DFT results

* FeCoZnSi [P4/mmm], 1 + 1 superlattice: PBEsol+DMFT electronic heat capacity coefficient γ 8.440 mJ/(mol K²)
* Co1 Mg2 Sc2 [I4/mmm], at 2 GPa: PBEsol+DMFT electronic heat capacity coefficient γ 12.705 mJ/(mol K²)
* Au1 Rh3 [Cmmm]: PBEsol+DMFT electronic heat capacity coefficient γ 21.780 mJ/(mol K²)
* Pt4 Ru1 Ta1 [F4̄3m]: PBEsol+DMFT electronic heat capacity coefficient γ 28.146 mJ/(mol K²)
* Co1 Si4 Zr4 [C2/m]: PBEsol+DMFT electronic heat capacity coefficient γ 8.082 mJ/(mol K²)
* Ca1 Co1 Sb2 [P4/nmm], (100) slab, 8.5 Å film: PBEsol+DMFT electronic heat capacity coefficient γ 8.532 mJ/(mol K²)
* LaCo2GeSb [P4/nmm]: PBEsol+DMFT electronic heat capacity coefficient γ 17.300 mJ/(mol K²)
* Al2 Mo1 Ru3 [Cmmm]: PBEsol+DMFT electronic heat capacity coefficient γ 5.292 mJ/(mol K²)
* Ag2 Al3 Pd1 Zr3 [P6̄2m]: PBEsol+DMFT electronic heat capacity coefficient γ 10.674 mJ/(mol K²)
* Au10 Pd1 W2 Zn3 [Amm2], -1.5% biaxial strain in the (001) plane: PBEsol+DMFT electronic heat capacity coefficient γ 16.48 mJ/(mol K²)
* V2 Zr1 [I4/mmm]: PBEsol+DMFT electronic heat capacity coefficient γ 13.131 mJ/(mol K²); vs experiment: V2 Zr1 (Laves phase, Fd-3m): Sommerfeld coefficient = 49.5 mJ/(mol K²)
* V3GeN2 [P63/mmc], on the lattice of Ti3GeN2: PBEsol+DMFT electronic heat capacity coefficient γ 27.012 mJ/(mol K²)